Simulation summary

compound & symmetry & method & electronic permittivity by r2SCAN \\
\hline
Ge₂Se₆Si & Ibam & r2SCAN meta-GGA & 6.94 \\